Computed values

With revTPSS, we obtain for Sr2SiO4 (No. 139) a hole mass (harmonic mean over directions) of 1.144 m_e.
Calculations on the Ni3Ge(100) [Pm-3m]/PrOCl(001) [P4/nmm] interface with r2SCAN+rVV10 with HSE06 band edges (remark: this method failed a lab check: a barrier's change between two metals on one substrate; 4f levels left out) yield an electron barrier of 2.18 eV and a hole barrier of 3.71 eV.
Calculations on Zr3BrCl7 (No. 156) with r2SCAN+rVV10 yield a mean Bader basin volume (Zr) of 14.1 Å³, a mean Bader basin volume (Br) of 30.3 Å³ and a mean Bader basin volume (Cl) of 29.1 Å³.
With r2SCAN+rVV10, we obtain for Pnma GeS(100) on R-3m GeSb2Te4(0001) a work of separation of 0.34 J/m², a shortest distance across of 3.61 Å and an interface dipole of 0.01 eV.
Calculations on Cr4AsP (No. 123) (periodic 1/1 multilayer) with DFT (PBEsol) (remark: not the ground state) yield a shear modulus (Hill average) of 39.88 GPa, a Young's modulus (Hill average) of 110.8 GPa, a Poisson's ratio (Hill average) of 0.389, a longitudinal speed of sound in a polycrystal of 5.912 km/s, a transverse speed of sound in a polycrystal of 2.517 km/s and an elastic Debye temperature of 353.1 K.
Calculations on mobile holes (h⁺) in monoclinic SrNb2O6 with r2SCAN with spin–orbit coupling (remark: The holes are so heavy that they may hop rather than move in bands, which the calculation assumes) yield a Seebeck coefficient at 900 K (doping 1e+18 per cm³) of 856 μV/K, a Seebeck coefficient at 900 K (doping 1e+19 per cm³) of 658 μV/K, a Seebeck coefficient at 900 K (doping 1e+20 per cm³) of 460 μV/K and a Seebeck coefficient at 900 K (doping 1e+21 per cm³) of 261 μV/K.
Calculations on Pt2IrTe6 (No. 162) with r2SCAN+rVV10 yield a shear modulus of 38.8 GPa, a Young's modulus of 96.1 GPa, a Poisson ratio of 0.24, a density of 10.1 g/cm³, a hydrostatic bulk modulus of 52.1 GPa and a universal anisotropy index of 1.7.
Calculations on Al3CrO6 (R3) with r2SCAN+U yield a formation energy of -3.13 eV/atom.
With DFT (r2SCAN), we obtain for W4Ge3Si5 (No. 8) (under biaxial strain of +3.6% in the (010) plane, other dimensions fixed) a density of states within about 0.4 eV of the Fermi level of 0.176 states/eV per atom, an energy relative to the unstrained cell of 57.30 meV/atom and a mean in-plane stress, positive in tension of 16.57 GPa.
With LAK, we obtain for Ti2SiGe3 (C2) (remark: doubtful: it includes the strain energy of another functional's geometry) a formation energy of -0.28 eV/atom.
Calculations on Ag4Cl2IBr (No. 40) with DFT (r2SCAN) yield an electron effective mass of 0.27 m_e.
When HfO2 (phase not stated) is measured, the surface electron affinity is 2.7 eV. With DFT (r2SCAN), we obtain for the orthorhombic-I HfO2(010) surface (No. 61) (outermost layer O, subsurface Hf, O and O, from the bulk band edges) a surface electron affinity of 3.06 eV.
With hybrid DFT (HSE06), we obtain for C10H20F2N2O2Si2 (No. 14) a computed band gap of 6.25 eV.
With DFT (r2SCAN), we obtain for CoNiGe (No. 62) an electrons per atom (filled shells, Ge 4p) of 3.1 and a band centre from the Fermi level (filled shells, Ge 4p) of -4.73 eV.
Calculations on K2BaUTe4 (No. 10) with r2SCAN+rVV10 yield a formation energy of -1.42 eV/atom.
With DFT (LDA), we obtain for MgZrIrGa (No. 216) (remark: doubtful) a static dielectric constant of 35.4.